{"formula": "rhombohedral In1 P2 S6", "sg": "R3", "xc": "r2SCAN+rVV10", "largest phonon frequency in the Brillouin zone [cm^-1]": 573, "centroid of the phonon DOS [cm^-1]": 247, "Debye temp. (from avg. phonon frequency) [K]": 473, "largest gap in the phonon spectrum [cm^-1]": 109, "zero-point vibrational energy [meV/atom]": 45.9, "specific heat at constant volume at 298 K [kJ/(kg K)]": 0.525}
{"formula": "triclinic C₄H₉NaO₇", "sg": "P1̄", "xc": "r2SCAN+rVV10", "largest phonon frequency in the Brillouin zone [cm^-1]": 3663, "highest Γ-point LO phonon wavenumber [cm^-1]": 3663, "centroid of the phonon DOS [cm^-1]": 1042, "Debye temp. (from avg. phonon frequency) [K]": 1999, "largest gap in the phonon spectrum [cm^-1]": 863, "zero-point vibrational energy [meV/atom]": 193.8}
{"formula": "cubic ordered Hg₀.₂₅Cd₀.₇₅S", "sg": "P4̄3m", "xc": "r2SCAN+rVV10", "largest phonon frequency in the Brillouin zone [cm^-1]": 301, "centroid of the phonon DOS [cm^-1]": 169, "Debye temp. (from avg. phonon frequency) [K]": 323, "largest gap in the phonon spectrum [cm^-1]": 81, "zero-point vibrational energy [meV/atom]": 31.3, "specific heat at constant volume at 298 K [kJ/(kg K)]": 0.278}
{"formula": "Ag6RuF12", "sg": "R-3", "xc": "r2SCAN meta-GGA", "remark": "may be too low, without LO-TO splitting", "largest phonon frequency in the Brillouin zone [cm^-1]": 581}
{"formula": "tetragonal Mg1 N2 Ta1", "sg": "I4₁/amd", "xc": "r2SCAN meta-GGA", "largest phonon frequency in the Brillouin zone [cm^-1]": 663, "centroid of the phonon DOS [cm^-1]": 389, "Debye temp. (from avg. phonon frequency) [K]": 746, "largest gap in the phonon spectrum [cm^-1]": 101, "zero-point vibrational energy [meV/atom]": 72.3, "specific heat at constant volume at 298 K [kJ/(kg K)]": 0.313}
{"formula": "orthorhombic K4 Se2 Sn1 Te2", "sg": "Pnma", "xc": "r2SCAN+rVV10", "largest phonon frequency in the Brillouin zone [cm^-1]": 258, "highest Γ-point LO phonon wavenumber [cm^-1]": 258, "centroid of the phonon DOS [cm^-1]": 104, "Debye temp. (from avg. phonon frequency) [K]": 199, "largest gap in the phonon spectrum [cm^-1]": 35, "zero-point vibrational energy [meV/atom]": 19.3}
{"formula": "monoclinic ordered CaSe₀.₂S₀.₈", "sg": "C2/m", "xc": "r2SCAN meta-GGA", "largest phonon frequency in the Brillouin zone [cm^-1]": 338, "highest Γ-point LO phonon wavenumber [cm^-1]": 338, "centroid of the phonon DOS [cm^-1]": 191, "Debye temp. (from avg. phonon frequency) [K]": 366, "largest gap in the phonon spectrum [cm^-1]": 0, "zero-point vibrational energy [meV/atom]": 35.5}
{"formula": "cubic Cs2 Cu1 F6 K1", "sg": "Fm3̄m", "xc": "r2SCAN meta-GGA", "largest phonon frequency in the Brillouin zone [cm^-1]": 506, "highest Γ-point LO phonon wavenumber [cm^-1]": 502, "centroid of the phonon DOS [cm^-1]": 209, "Debye temp. (from avg. phonon frequency) [K]": 402, "largest gap in the phonon spectrum [cm^-1]": 83, "zero-point vibrational energy [meV/atom]": 38.9}
{"formula": "tetragonal Rb₂KScF₆", "xc": "r2SCAN meta-GGA", "largest phonon frequency in the Brillouin zone [cm^-1]": 544, "highest Γ-point LO phonon wavenumber [cm^-1]": 544}
{"formula": "rhombohedral Co1 Cr1 La2 O6", "sg": "R3̄", "xc": "r2SCAN+U", "largest phonon frequency in the Brillouin zone [cm^-1]": 709, "centroid of the phonon DOS [cm^-1]": 336, "Debye temp. (from avg. phonon frequency) [K]": 644, "largest gap in the phonon spectrum [cm^-1]": 71, "zero-point vibrational energy [meV/atom]": 62.4, "specific heat at constant volume at 298 K [kJ/(kg K)]": 0.405}
{"formula": "triclinic Fe1 O8 P2 Zn2", "sg": "P1̄", "xc": "r2SCAN+U", "largest phonon frequency in the Brillouin zone [cm^-1]": 1291, "highest Γ-point LO phonon wavenumber [cm^-1]": 1285, "centroid of the phonon DOS [cm^-1]": 457, "Debye temp. (from avg. phonon frequency) [K]": 877, "largest gap in the phonon spectrum [cm^-1]": 302, "zero-point vibrational energy [meV/atom]": 85.1}
{"formula": "WMo3Te2Se6", "sg": "P3m1", "xc": "r2SCAN+rVV10", "largest phonon frequency in the Brillouin zone [cm^-1]": 350, "centroid of the phonon DOS [cm^-1]": 188, "Debye temp. (from avg. phonon frequency) [K]": 360, "largest gap in the phonon spectrum [cm^-1]": 0, "zero-point vibrational energy [meV/atom]": 34.9, "specific heat at constant volume at 298 K [kJ/(kg K)]": 0.231}